First-principles data

Within r2SCAN, MgPd4 (#87) is found to have an unscreened intraband plasma energy of 3.17 eV, a lowest principal unscreened plasma frequency of 3.05 eV, a plasmonic figure of merit −ε′/ε″ at 633 nm of 0.44, a fraction of incident sunlight absorbed by an opaque specimen of 36 %, a T_lum (film thickness 10 nm) of 24 % and a hyperbolic bandwidth of 0.00 eV.
Within r2SCAN, Mg2MoRh3 (#123) is found to have an unscreened intraband plasma energy of 5.86 eV, a lowest principal unscreened plasma frequency of 5.33 eV, a position of the lowest plasmon resonance of 12.66 eV, a plasmonic figure of merit −ε′/ε″ at 633 nm of 0.36, a fraction of incident sunlight absorbed by an opaque specimen of 35 % and a T_lum (film thickness 10 nm) of 20 %.
Within r2SCAN, Rh4Sn3Ge (#6) is found to have an unscreened intraband plasma energy of 4.97 eV, a lowest principal unscreened plasma frequency of 2.84 eV, a position of the lowest plasmon resonance of 16.58 eV, a plasmonic figure of merit −ε′/ε″ at 633 nm of 0.06, a fraction of incident sunlight absorbed by an opaque specimen of 44 % and a T_lum (film thickness 10 nm) of 29 %.
Within r2SCAN, Sc3Rh2In (#123) is found to have an unscreened intraband plasma energy of 3.93 eV, a lowest principal unscreened plasma frequency of 3.44 eV, a position of the lowest plasmon resonance of 11.89 eV, a fraction of incident sunlight absorbed by an opaque specimen of 45 %, a T_lum (film thickness 10 nm) of 33 % and a hyperbolic bandwidth of 0.00 eV.
La2IrCu2 (#12) was studied in r2SCAN, where its unscreened intraband plasma energy equals 2.67 eV, its lowest principal unscreened plasma frequency equals 2.38 eV, its position of the lowest plasmon resonance equals 11.86 eV, its fraction of incident sunlight absorbed by an opaque specimen equals 44 %, its T_lum (film thickness 10 nm) equals 27 % and its hyperbolic bandwidth equals 0.00 eV.
Zr3InN (#12) was studied in r2SCAN, where its unscreened intraband plasma energy equals 2.63 eV, its lowest principal unscreened plasma frequency equals 1.46 eV, its position of the lowest plasmon resonance equals 14.43 eV, its fraction of incident sunlight absorbed by an opaque specimen equals 45 %, its T_lum (film thickness 10 nm) equals 20 % and its hyperbolic bandwidth equals 0.00 eV.
Within r2SCAN, Pd4CuZn3 (#139) is found to have an unscreened intraband plasma energy of 6.22 eV, a lowest principal unscreened plasma frequency of 5.67 eV, a plasmonic figure of merit −ε′/ε″ at 633 nm of 0.47, a fraction of incident sunlight absorbed by an opaque specimen of 34 %, a T_lum (film thickness 10 nm) of 32 % and a hyperbolic bandwidth of 0.00 eV.
Within r²SCAN+rVV10, Ba2Ag3ZnBi4 (P-4m2) is found to have an unscreened intraband plasma energy of 3.83 eV, a lowest principal unscreened plasma frequency of 0.57 eV, a position of the lowest plasmon resonance of 10.79 eV, a fraction of incident sunlight absorbed by an opaque specimen of 48 %, a T_lum (film thickness 10 nm) of 24 % and a hyperbolic bandwidth of 0.68 eV.
Within r2SCAN, Pd4Pt4Bi (#139) is found to have an unscreened intraband plasma energy of 4.81 eV, a lowest principal unscreened plasma frequency of 4.62 eV, a position of the lowest plasmon resonance of 21.93 eV, a plasmonic figure of merit −ε′/ε″ at 633 nm of 0.63, a fraction of incident sunlight absorbed by an opaque specimen of 29 % and a T_lum (film thickness 10 nm) of 19 %.
LaSc2S3 (#164) was studied in r2SCAN, where its unscreened intraband plasma energy equals 5.34 eV, its lowest principal unscreened plasma frequency equals 5.20 eV, its position of the lowest plasmon resonance equals 2.60 eV, its energy width of the transparent range above the plasmon equals 0.00 eV, its plasmonic figure of merit −ε′/ε″ at 633 nm equals 2.5 and its fraction of incident sunlight absorbed by an opaque specimen equals 32 %.
Ni4Cu3Sn (#51) was studied in r2SCAN, where its unscreened intraband plasma energy equals 4.32 eV, its lowest principal unscreened plasma frequency equals 4.08 eV, its position of the lowest plasmon resonance equals 13.92 eV, its plasmonic figure of merit −ε′/ε″ at 633 nm equals 0.47, its fraction of incident sunlight absorbed by an opaque specimen equals 36 % and its T_lum (film thickness 10 nm) equals 29 %.
RhZn3 (#139) was studied in r2SCAN, where its unscreened intraband plasma energy equals 5.11 eV, its lowest principal unscreened plasma frequency equals 4.35 eV, its position of the lowest plasmon resonance equals 15.01 eV, its plasmonic figure of merit −ε′/ε″ at 633 nm equals 0.19, its fraction of incident sunlight absorbed by an opaque specimen equals 40 % and its T_lum (film thickness 10 nm) equals 32 %.
Within r2SCAN, FePd2Pt (#123) is found to have an unscreened intraband plasma energy of 6.70 eV, a lowest principal unscreened plasma frequency of 4.64 eV, a position of the lowest plasmon resonance of 23.58 eV, a plasmonic figure of merit −ε′/ε″ at 633 nm of 0.58, a fraction of incident sunlight absorbed by an opaque specimen of 28 % and a T_lum (film thickness 10 nm) of 18 %.
Within r2SCAN, Sr2Pd8P (Amm2) is found to have an unscreened intraband plasma energy of 3.17 eV, a lowest principal unscreened plasma frequency of 1.97 eV, a plasmonic figure of merit −ε′/ε″ at 633 nm of 0.18, a fraction of incident sunlight absorbed by an opaque specimen of 40 %, a T_lum (film thickness 10 nm) of 25 % and a hyperbolic bandwidth of 0.00 eV.
YHfAg6 (#25) was studied in r2SCAN, where its unscreened intraband plasma energy equals 3.93 eV, its lowest principal unscreened plasma frequency equals 3.47 eV, its position of the lowest plasmon resonance equals 10.38 eV, its plasmonic figure of merit −ε′/ε″ at 633 nm equals 0.11, its fraction of incident sunlight absorbed by an opaque specimen equals 40 % and its T_lum (film thickness 10 nm) equals 32 %.
Ca2Au8Zn3Ga (#21) was studied in r2SCAN, where its unscreened intraband plasma energy equals 5.00 eV, its lowest principal unscreened plasma frequency equals 4.84 eV, its position of the lowest plasmon resonance equals 10.37 eV, its plasmonic figure of merit −ε′/ε″ at 633 nm equals 0.84, its fraction of incident sunlight absorbed by an opaque specimen equals 29 % and its T_lum (film thickness 10 nm) equals 26 %.